Simulation summary

Within r2SCAN, Y4MgZn in P4/mmm is found to have an energy above hull of 29 meV/atom, a cohesive energy of 3.42 eV/atom, a states at Fermi level of 0.86 per eV per atom, an unenhanced Sommerfeld coefficient of 12.18 mJ/(mol K²) and a density of 4.39 g/cm³.
Within r2SCAN, Ce2Ni7 in P63/mmc is found to have an energy above hull of 0.0 meV/atom, a cohesive energy of 4.82 eV/atom, a states at Fermi level of 1.12 per eV per atom, an unenhanced Sommerfeld coefficient of 23.67 mJ/(mol K²) and a density of 9.16 g/cm³.
Hf2PtAg3 in P4mm was studied in r2SCAN, where its energy above hull equals 83 meV/atom, its cohesive energy equals 4.86 eV/atom, its states at Fermi level equals 0.27 per eV per atom, its unenhanced Sommerfeld coefficient equals 3.84 mJ/(mol K²), its density equals 13.42 g/cm³ and its formation energy with spin-orbit coupling equals -0.356 eV/atom.
La8Ag2Al in C2/m was studied in r2SCAN, where its energy above hull equals 40 meV/atom, its cohesive energy equals 3.86 eV/atom, its states at Fermi level equals 0.98 per eV per atom, its unenhanced Sommerfeld coefficient equals 25.4 mJ/(mol K²) and its density equals 6.36 g/cm³.
Pt3Ag5 in R-3m was studied in r2SCAN, where its energy above hull equals 16 meV/atom, its cohesive energy equals 3.97 eV/atom, its states at Fermi level equals 0.40 per eV per atom, its unenhanced Sommerfeld coefficient equals 7.44 mJ/(mol K²), its density equals 14.33 g/cm³ and its formation energy with spin-orbit coupling equals -0.034 eV/atom.
Within r2SCAN, HfAs2 in P4/nmm is found to have an energy above hull of 21 meV/atom, a cohesive energy of 4.85 eV/atom, a states at Fermi level of 0.34 per eV per atom, an unenhanced Sommerfeld coefficient of 2.40 mJ/(mol K²), a density of 9.63 g/cm³ and a formation energy with spin-orbit coupling of -0.818 eV/atom.
Within r2SCAN, A15 W3Si in Pm-3n is found to have an energy above hull of 64 meV/atom, a cohesive energy of 7.20 eV/atom, a states at Fermi level of 0.38 per eV per atom, an unenhanced Sommerfeld coefficient of 3.60 mJ/(mol K²), a density of 16.22 g/cm³ and a formation energy with spin-orbit coupling of -0.030 eV/atom. Experiment gives it a density of 16.2 g/cm³ (X-ray).
PdCu6Ge2 in Immm was studied in r2SCAN, where its energy above hull equals 109 meV/atom, its cohesive energy equals 3.90 eV/atom, its states at Fermi level equals 0.23 per eV per atom, its unenhanced Sommerfeld coefficient equals 4.95 mJ/(mol K²) and its density equals 8.83 g/cm³.
Within r2SCAN, Ca2PtGe in P21/m is found to have an energy above hull of 58 meV/atom, a cohesive energy of 4.30 eV/atom, a states at Fermi level of 0.31 per eV per atom, an unenhanced Sommerfeld coefficient of 2.88 mJ/(mol K²), a density of 5.83 g/cm³ and a formation energy with spin-orbit coupling of -0.851 eV/atom.
Within r2SCAN, TaRh6Zn5 in Cmmm is found to have an energy above hull of 0.0 meV/atom, a cohesive energy of 4.58 eV/atom, a states at Fermi level of 0.36 per eV per atom, an unenhanced Sommerfeld coefficient of 10.1 mJ/(mol K²), a density of 11.37 g/cm³ and a formation energy with spin-orbit coupling of -0.579 eV/atom.
Within r2SCAN, Ca12Rh5 in I4/m is found to have an energy above hull of 69 meV/atom, a cohesive energy of 3.34 eV/atom, a states at Fermi level of 0.33 per eV per atom, an unenhanced Sommerfeld coefficient of 13.3 mJ/(mol K²) and a density of 3.69 g/cm³.
Within r2SCAN, ScZn8 in I4/mmm is found to have an energy above hull of 89 meV/atom, a cohesive energy of 1.89 eV/atom, a states at Fermi level of 0.31 per eV per atom, an unenhanced Sommerfeld coefficient of 6.66 mJ/(mol K²) and a density of 6.96 g/cm³.